Computed values

Cd2Pb2SeS3 (C2) | DFT (LDA) (remark: doubtful: it includes the strain energy of another functional's geometry) | energy of formation: -0.53 eV per atom
rock-salt SrO (Fm-3m) | DFT (LDA) | lattice constant a: 5.065 Å [experiment: a = 5.16 Å (rocksalt, 298 K)]